First-principles data

DFT-r2SCAN predicts that Ca2SnO4 (space group Pbam) (+3% biaxial strain in the (001) plane) has a total energy per atom referenced to zero strain of 18.06 meV/atom and an average in-plane normal stress (+ tensile, − compressive) of 7.353 GPa.
DFT-r2SCAN gives SrIr2CuGa4 (space group R-3m) a real part of the dielectric constant at a wavelength of 633 nm of -6.5 and an Im(ε) at 633 nm of 14.
DFT (LDA) predicts that SmCrO3 (space group Pnma) (remark: 4f moments left out) has a spin contribution to the Cr magnetic moment of 2.08 μB.
DFT-PBEsol gives In3YSb2Te6 (space group Cm) a formation energy of -0.39 eV per atom.
DFT-r2SCAN predicts that La3Rh2B2N3 (space group I4/mmm) has a DOS at the Fermi level of 0.20 per eV per atom.
DFT-HSE06 predicts that Pt5AlP (space group P4/mmm) has a bandgap calculated with spin–orbit coupling (SOC) of 0.00 eV.
DFT-r2SCAN gives TaFe2Ru (space group P4mm) an absolute value of the nuclear quadrupole coupling constant of ruthenium of 30.8 MHz and a highest Ru NQR frequency of 9.24 MHz.
r2SCAN with HSE06 band edges predicts that La on Y's site in La3YO6 (space group Ia-3) (in the growth that favours it most) (remark: Its formation energy is below zero at every Fermi level, so either the crystal takes up this defect in bulk, or a competing phase that would limit it isn't listed) has a formation energy with the Fermi level at midgap of -0.21 eV.
DFT-r2SCAN gives crystalline Ti3HfN4 on amorphous HfO2 with 2 O/nm² between them (remark: a learned potential made the glass) a work function Φ of the detached electrode of 4.368 eV and a work of adhesion W_ad for rigid separation of 3.289 J m-2.
r2SCAN+rVV10 predicts that melt-quenched amorphous zinc tin indium oxide (Zn0.42Sn0.32In0.26O1.45) (remark: a learned potential made the glass) has a mass density ρ_m of 6.350 g/cm3, a modulus of elasticity of 105.690 GPa, an average coordination number of the cations of 5.169, an average bond distance of 2.069 Å and a formation energy per atom of -1.694 eV per atom.
Boltzmann equation in the hybrid HSE06 predicts that calcite-type InBO3 (space group R-3c) has an anisotropy factor κ_lat(max)/κ_lat(min) at room temperature from the BTE with the HSE06 hybrid functional of 1.01, a lowest principal lattice thermal conductivity (LTC) at room temperature from an HSE06 phonon BTE calculation of 15.93 W/(m·K), a mode-averaged phonon linewidth normalized by frequency at room temperature with the HSE06 hybrid functional of 1.1 % and a mean phonon thermal conductivity at room temperature from Boltzmann transport with the HSE06 hybrid functional of 16.00 W/(m·K).
DFT-r2SCAN gives CeZnPO (space group R-3m) (calculated at 600 K) a κ_ph of 3.6 W/(m·K), a lattice thermal conductivity without isotope scattering of 3.7 W/(m·K), a polycrystalline lattice thermal conductivity (100 nm grain size) of 2.5 W/(m·K), a lattice thermal diffusivity of 1.6 mm²/s, an isochoric heat capacity per unit volume of 2.25 MJ/(m³ K) and a heat-capacity-weighted relative anharmonic linewidth (% of phonon frequency) of 5.4.
DFT-HSE06 gives Mn(SO4)(OH)·2H2O (space group P21/c) a calculated E_g of 2.49 eV.
DFT-r2SCAN predicts that Ca3Dy2UN6 (space group C2/m) (remark: 4f levels left out) has a distance to the convex hull of 0.0 meV/atom and a mass per unit volume of 7.20 g/cm3.
r2SCAN shifted to the HSE06 gap + spin-orbit coupling predicts that Cs3LaBi2S6 (space group C2/m) has a RI (λ = 589 nm, ⊥ ab plane) of 2.71, a refractive index for 589 nm light polarised parallel to the b-axis of 3.01 and a refractive index n_a at 589 nm of 3.01.
AM05 predicts that CsRbH2 (space group P4/mmm) (ε_biax = -2.4% in the (110) plane) has a total energy per atom referenced to zero strain of 2.742 meV/atom and an average in-plane normal stress (+ tensile, − compressive) of -0.761 GPa.